Task: estimate the r2SCAN+rVV10 result for RbLi2OsCl8 [P-1].
Answer: convex hull distance ΔE$_{hull}$ 82 meV per atom, cohesion energy 3.34 eV atom⁻¹, density 3.25 g cm⁻³ and formation energy per atom including spin-orbit coupling -1.408 eV atom⁻¹

Q: What does r2SCAN give for LiBiPt2O4 [P4/nmm]?
A: The 2p-projected electron count per O site in the occupied bands is 5.0 and the occupied O 2p band center relative to the valence band maximum is -4.97 eV.

Q: What does r2SCAN+rVV10 give for orthorhombic La$_2$CuScTe$_5$ [Cmc2$_1$, orthorhombic]?
A: The convex hull distance ΔE$_{hull}$ is 2 meV per atom, the cohesion energy is 4.73 eV atom⁻¹, the density is 6.52 g cm⁻³ and the formation energy per atom including spin-orbit coupling is -1.467 eV atom⁻¹.

Task: estimate the r2SCAN result for orthorhombic WRuB [Pnma, orthorhombic].
Answer: C$_{abs}$/V of a small sphere in water (400–700 nm) 8.4 μm²/μm³ and C$_{abs}$/V of a small sphere in water (700–1350 nm) 3.2 μm²/μm³

Q: What does r2SCAN give for triclinic Cu$_6$OF$_{11}$ [P1, triclinic]?
A: The C$_{24}$ is 0.8 GPa, the C$_{25}$ is -1.9 GPa, the C$_{26}$ is -22.2 GPa, the C$_{34}$ is -1.1 GPa, the C$_{35}$ is -11.6 GPa and the C$_{36}$ is -4.4 GPa.

Q: What does r2SCAN give for monoclinic MgGa$_4$O$_7$ [C2/c, monoclinic]?
A: The RMS atomic displacement (Mg, a axis, 298 K) is 0.085 Å, the r.m.s. amplitude of vibration of magnesium parallel to the b axis at 298 K is 0.075 Å, the Mg c-axis RMS displacement at 298 K is 0.076 Å, the RMS atomic displacement (Ga, a axis, 298 K) is 0.077 Å, the r.m.s. amplitude of vibration of gallium parallel to the b axis at 298 K is 0.074 Å and the Ga c-axis RMS displacement at 298 K is 0.074 Å.

Task: estimate the HSE06 result for tetragonal ZnTl$_2$SnP$_4$ [I$\bar{4}$2m, tetragonal].
Answer: computed band gap 0.57 eV

Q: What does PBEsol + spin-orbit coupling give for Zr$_2$SnC MAX phase?
A: The Δ$_{SC}$ is 0.14 meV, the relative width of the superconducting gap distribution is 120 %, the superconducting London penetration depth is 51 nm, the superconducting coherence length is 590 nm, the electronic specific heat coefficient γ including electron-phonon enhancement is 6.5 mJ/(K² mol of formula units) and the total DOS at the Fermi level (both spins) is 0.47 per eV per atom.

Q: What does r2SCAN + spin-orbit coupling give for monoclinic TlGaBr$_4$ [P2$_1$/c, monoclinic]?
A: The valence-band spin-splitting energy is 0.00 meV, the linear spin-splitting coefficient for holes is 0.00 eV Å, the conduction-band spin splitting is 0.00 meV and the spin-splitting parameter α of the conduction band is 0.00 eV Å.

Task: estimate the r2SCAN+rVV10 result for tetragonal SrAgBi$_2$ [P4/nmm, tetragonal].
Answer: density of states at the Fermi energy 0.54 per eV per atom

Q: What does r2SCAN give for orthorhombic CoGeTe [Pbca, orthorhombic]?
A: The bulk modulus divided by modulus of rigidity is 1.28, the longitudinal wave velocity is 5.30 km s⁻¹, the S-wave velocity V$_S$ is 3.28 km s⁻¹, the mean acoustic wave velocity is 3.62 km s⁻¹, the Debye temperature T$_D$ is 413 K and the lower limit of lattice thermal conductivity is 0.97 W/(m·K).

Task: estimate the r2SCAN result for tetragonal ScGa$_6$ [P4/nbm, tetragonal].
Answer: width of the photon-energy range with hyperbolic dispersion 0.00 eV and mean imaginary part of the interband dielectric function from 800 to 2500 nm 48

Task: estimate the r2SCAN+U result for Ca2Ni3O8 [C2/m].
Answer: cell volume per atom 11.0 Å³/atom

Task: estimate the r2SCAN result for CoFe2Se4 [Cm].
Answer: d ln M/d ln V 0.79 and bulk modulus −V(∂P/∂V) 66.2 GPa

Task: estimate the r2SCAN+rVV10 result for monoclinic Rb$_2$CaCd$_2$Te$_4$ [C2/m, monoclinic].
Answer: electron effective mass along b 0.20 m₀, m$_e$* at 21° from [101] 0.39 m₀ and m$_e$* at 17° from [10$\bar{1}$] 1.3 m₀

Q: What does r2SCAN give for monoclinic Sc$_8$Ga$_2$Sn [C2/m, monoclinic]?
A: The total spin mag. moment incl. SO coupling is 3.39 μB per formula unit.

Task: estimate the r2SCAN+rVV10 result for rhombohedral Ba$_2$CuGe [R3m, rhombohedral].
Answer: B$_0$ 16 GPa

Q: What does r2SCAN give for tetragonal Mn$_2$RuRh [P4/mmm, tetragonal]?
A: The Mn magnetic moment is 3.58 μB, the Ru magnetic moment is -0.41 μB and the Rh magnetic moment is 0.48 μB.

Q: What does r2SCAN + spin-orbit coupling give for tetragonal FeRu$_4$ZnGa$_2$ [P4/mmm, tetragonal]?
A: The orbital moment of Fe for c-axis magnetisation is 0.054 μB and the orbital moment of Ru for c-axis magnetisation is -0.008 μB.

Q: What does HSE06 give for monoclinic Li$_7$Ni$_5$O$_{12}$ [C2, monoclinic]?
A: The magnitude of the largest Ni magnetic moment within atomic spheres is 1.69 μB and the magnitude of the largest O magnetic moment within atomic spheres is 0.11 μB.

Q: What does r2SCAN give for orthorhombic YZrZn$_4$ [Pmmm, orthorhombic]?
A: The cell volume per atom is 18.3 Å³/atom.

Task: estimate the r2SCAN with HSE06 band edges result for Cl on O's site in Y4Ga2O9 [P21/c] (site 4e at 0.19 0.01 0.61).
Answer: zero-phonon line energy E$_{ZPL}$ for capture of a hole by the defect with charge -1 3.78 eV, Franck-Condon shift d$_{FC}$ for capture of a hole by a center of charge -1 1.70 eV, mean phonon energy ħω for hole capture at q = -1 47 meV, classical activation barrier to radiationless hole capture at a centre of charge -1 0.63 eV, luminescence band maximum for radiative capture of a hole by the defect with charge -1 2.07 eV and FWHM at 300 K of the luminescence from hole capture by a centre of charge -1 0.78 eV

Q: What does r2SCAN+rVV10 with HSE06 band edges give for the cubic niobium carbide (100)/cubic boron arsenide (100) interface (remark: this method failed a lab check: a barrier's change between two metals on one substrate)?
A: The n-type Schottky barrier height is 1.47 eV and the p-type Schottky barrier height is 0.281 eV.

Task: estimate the r2SCAN result for orthorhombic Sr$_4$Ru$_3$O$_{12}$ [Pmn2$_1$, orthorhombic].
Answer: magnetization M 0.12 Bohr magnetons per atom